1. monoclinic tetrabromomethane, at 6 GPa: HSE06+D3(BJ) conduction-band effective mass 1.44 m_0
2. Bi1 Ga1 O4 [Cmmm, no. 65]: mBJ conduction-band effective mass 0.19 m_0
3. Pd2 Si2 Ti1 Zr1 [R3m, no. 160], (11-20)-plane biaxial strain: +2.4%, cell clamped out of plane: r2SCAN+rVV10 (remark: doubtful) conduction-band effective mass 1.02 m_0
4. K2B12F12·4H2O [P-1, no. 2]: r²SCAN conduction-band effective mass 0.81 m_0
5. Ba1 Na1 O9 P3 [P212121, no. 19]: r²SCAN conduction-band effective mass 0.52 m_0
6. carbon bisulfide [P42/mnm, no. 136]: LDA conduction-band effective mass 0.83 m_0
7. C1 La1 N2 O2 Y1 [P3m1, no. 156]: r²SCAN conduction-band effective mass 1.70 m_0
8. Li2Sn(OH)6·2H2O [P21/c, no. 14]: r2SCAN+rVV10 conduction-band effective mass 0.52 m_0
9. C14H9Cl2N3O3S [P-1, no. 2]: r2SCAN+rVV10 conduction-band effective mass 11.00 m_0
10. Mg1 Np1 O6 Pb1 [P-31c, no. 163]: r²SCAN conduction-band effective mass 2.70 m_0
11. C17H12FN3OS2 [P-1, no. 2]: r2SCAN+rVV10 conduction-band effective mass 12.00 m_0
12. Ba2SrCaS4 [Cmmm]: vdW-DF-C09 (remark: doubtful) conduction-band effective mass 0.40 m_0